Q: What does r2SCAN give for In6O12W [R-3, #148]?
A: The conduction band edge slope dE_c/dT at 300 K with fixed lattice parameters is -0.25 meV/K, the zero-point renormalization of the conduction band minimum at fixed lattice parameters is -126 meV and the CBM renormalization at 300 K without thermal expansion is -168 meV.

Q: What does r2SCAN give for Ag2AlGaO4 [P-3m1, #164]?
A: The conduction band edge slope dE_c/dT at 300 K with fixed lattice parameters is -0.21 meV/K, the zero-point renormalization of the conduction band minimum at fixed lattice parameters is -89 meV and the CBM renormalization at 300 K without thermal expansion is -129 meV.

Task: estimate the r2SCAN result for zircon LuO4V.
Answer: conduction band edge slope dE_c/dT at 300 K with fixed lattice parameters -0.21 meV/K, zero-point renormalization of the conduction band minimum at fixed lattice parameters -184 meV and CBM renormalization at 300 K without thermal expansion -218 meV

Task: estimate the r2SCAN result for Ge3O8Sn [Immm, #71].
Answer: VBM shift per unit temperature at 300 K excluding lattice expansion 0.21 meV/K, ZPR_v at fixed lattice constants 227 meV and electron–phonon renormalisation of the valence band maximum at 300 K with fixed lattice parameters 254 meV

Task: estimate the r2SCAN result for Ba2GeSe4 [P2_1/m, #11].
Answer: conduction band edge slope dE_c/dT at 300 K with fixed lattice parameters -0.52 meV/K, zero-point renormalization of the conduction band minimum at fixed lattice parameters -80 meV and CBM renormalization at 300 K without thermal expansion -197 meV

Task: estimate the r2SCAN result for Se3Zr [P2_1/m, #11].
Answer: VBM shift per unit temperature at 300 K excluding lattice expansion 0.15 meV/K, ZPR_v at fixed lattice constants 26 meV and electron–phonon renormalisation of the valence band maximum at 300 K with fixed lattice parameters 58 meV

Q: What does r2SCAN give for BaSe2 [C2/c, #15]?
A: The conduction band edge slope dE_c/dT at 300 K with fixed lattice parameters is -0.45 meV/K, the zero-point renormalization of the conduction band minimum at fixed lattice parameters is -78 meV and the CBM renormalization at 300 K without thermal expansion is -165 meV.

Q: What does r2SCAN give for CuPt2S4 [P2/m]?
A: The VBM shift per unit temperature at 300 K excluding lattice expansion is 0.00 meV/K, the ZPR_v at fixed lattice constants is 8 meV and the electron–phonon renormalisation of the valence band maximum at 300 K with fixed lattice parameters is 4 meV.

Task: estimate the r2SCAN result for Bi2O2Se [I4/mmm, #139].
Answer: VBM shift per unit temperature at 300 K excluding lattice expansion 0.08 meV/K, ZPR_v at fixed lattice constants 73 meV and electron–phonon renormalisation of the valence band maximum at 300 K with fixed lattice parameters 78 meV

Task: estimate the r2SCAN result for CuAu-type GaInP2.
Answer: conduction band edge slope dE_c/dT at 300 K with fixed lattice parameters -0.17 meV/K, zero-point renormalization of the conduction band minimum at fixed lattice parameters -25 meV and CBM renormalization at 300 K without thermal expansion -61 meV

Q: What does r2SCAN give for β-B4CaO7?
A: The VBM shift per unit temperature at 300 K excluding lattice expansion is 0.47 meV/K, the ZPR_v at fixed lattice constants is 536 meV and the electron–phonon renormalisation of the valence band maximum at 300 K with fixed lattice parameters is 618 meV.